First-principles data

| crystal | space group | theory | result |
|---|---|---|---|
| Ca<sub>2</sub>IrSi | R3m, no. 160 | r2SCAN+rVV10 | colour CIELAB (L*) 76; colour CIELAB (a*) -13; colour CIELAB (b*) 5; colour CIELAB (C*) 14 |
| Sc<sub>2</sub>Au<sub>2</sub>Ga | P4/mbm, no. 127 | DFT (r2SCAN) | absorption of a small sphere in water (400 to 700 nm) 16 μm²/μm³; absorption of a small sphere in water (700 to 1350 nm) 4.3 μm²/μm³ |